compound & symmetry & system & functional & remark & result \\
\hline
YPd8Cu4 & I4/mmm & - & r²SCAN & metallic, and in good metals electrons carry most of the heat & bulk over shear modulus 3.04; longitudinal sound speed 4.76 km/s; transverse sound speed 2.28 km/s; mean sound speed 2.56 km/s; Debye temperature 310 K; minimum lattice thermal conductivity 0.86 W/(m K) \\
FePdAl2 & P4/mmm, #123 & - & r2SCAN + spin-orbit coupling & - & orbital moments (spins along c, Pd) 0.001 μB; orbital moments (spins along a, Pd) 0.007 μB \\
FeIr4CuGa2 & P4/mmm, #123 & - & r²SCAN & - & colour CIELAB (L*) 77; colour CIELAB (a*) -1; colour CIELAB (b*) 0.00; colour CIELAB (C*) 1 \\
Mn3V(PO4)6 & R3, #146 & - & r2SCAN+U & - & field gradient Vzz (V) -0.16 ×10²¹ V/m²; field gradient's asymmetry (V) 0.01; quadrupole coupling size (V) 0.198 MHz; highest NQR line (V) 0.043 MHz \\
SrLaTiN3 & C2/c, #15 & - & HSE06 & - & calculated band gap 2.82 eV \\
non-crystalline Si0.79B0.21O0.89N0.67 & - & - & r²SCAN & a learned potential made the glass & static dielectric constant 5.26 \\
KInVCl6 & P-31c, #163 & - & r2SCAN+U+rVV10 shifted to the HSE06 gap & - & onset of direct absorption at 1 per μm 3.15 eV; calculated onset above band gap 0.18 eV; onset of direct absorption at 10 per μm 3.28 eV; direct absorption at 589 nm 0.00 per μm; efficiency of an ideal solar cell 0.5 μm thick by direct absorption 2.2 % \\
RbTmO2 & R-3m, #166 & native Tm interstitial, defect formation energy minimized over growth conditions & r2SCAN with HSE06 band edges & further charges may be stable & formation energy with Fermi level at valence band top (charge +1) 4.94 eV \\
RbPBr3 & P-1, #2 & - & r2SCAN+rVV10 & - & electron effective mass 1.20 electron masses \\
Fe6AlGe2 & P-62m, #189 & - & MACE-MPA-0 (machine-learned potential) & - & bulk modulus 151 GPa \\
RbMgP & P4/nmm, #129 & - & PBEsol & - & volume 26.1 Å³ per atom \\
Hf2Nb2C3N & Pmmm, #47 & - & r²SCAN & - & density of states within about 0.2 eV of the Fermi level 0.227 states/eV per atom; shear modulus (Hill average) 196.4 GPa; Young's modulus (Hill average) 477.1 GPa; Poisson's ratio (Hill average) 0.215; longitudinal speed of sound in a polycrystal 7.165 km/s; transverse speed of sound in a polycrystal 4.319 km/s \\